First-principles data

SevenNet-l3i5 (machine-learned potential) gives LaYCN₂O₂ in P3m1 a minimum optical phonon frequency ω_min at the Γ point (imaginary modes negative) of 102.7 cm⁻¹.
HISS predicts that Sc₂RuPd in P4/mmm has a minimum optical phonon frequency ω_min at the Γ point (imaginary modes negative) of 135.1 cm⁻¹.
PET-MAD-S 1.6+D3(BJ) (machine-learned potential) gives NaAgS in F-43m a minimum optical phonon frequency ω_min at the Γ point (imaginary modes negative) of 110.5 cm⁻¹.
MACE-MPA-0 (machine-learned potential) predicts that B2 CoGa in Pm-3m (+1% biaxial strain in the (111) plane) has a minimum optical phonon frequency ω_min at the Γ point (imaginary modes negative) of 192.5 cm⁻¹.
optB88-vdW predicts that ScGe₂SbS₅ in Cm has a minimum optical phonon frequency ω_min at the Γ point (imaginary modes negative) of -79.39 cm⁻¹.
PET-MAD-S 1.6 (machine-learned potential) predicts that barium hexafluorostannate in Fm-3m ((001) biaxial strain, ε∥ = +1.6%, ε⊥ = 0) has a minimum optical phonon frequency ω_min at the Γ point (imaginary modes negative) of 38.24 cm⁻¹.
GFN1-xTB (tight binding) gives Sn₅Ge₄Si₃ in P3m1 a minimum optical phonon frequency ω_min at the Γ point (imaginary modes negative) of 15.34 cm⁻¹.
r2SCAN gives Mg₄GeSe₅ in I4/m ((001) biaxial strain, ε∥ = +1.5%, ε⊥ = 0) a minimum optical phonon frequency ω_min at the Γ point (imaginary modes negative) of -67.33 cm⁻¹, an ε∞ (isotropic average) of 9.504 and a long-wavelength index of refraction (isotropic average) of 3.083.
HSE06 predicts that CoRh7 in Fm-3m (remark: not the ground state) has a minimum optical phonon frequency ω_min at the Γ point (imaginary modes negative) of 122.5 cm⁻¹.
PET-OMat-S (machine-learned potential) predicts that Cd3Sc3P3SeS2 in Cm has a minimum optical phonon frequency ω_min at the Γ point (imaginary modes negative) of 40.05 cm⁻¹.
PBEsol gives CoNiW₂P₄ in P-3m1 a minimum optical phonon frequency ω_min at the Γ point (imaginary modes negative) of 100.8 cm⁻¹, a basal-plane ρe-ph at room temperature of 31.34 μΩ·cm, a ρc (phonon-limited, 300 K) of 33.33 μΩ·cm, an electron-phonon coupling strength λ of 0.330 and an electron mean free path (EMFP) at room temperature of 6.867 nm.
PBEsol predicts that Fr₂NaTl₃Cl₆ in Amm2 has a minimum optical phonon frequency ω_min at the Γ point (imaginary modes negative) of -100.3 cm⁻¹, an ε∞ (isotropic average) of 3.328 and a long-wavelength index of refraction (isotropic average) of 1.824.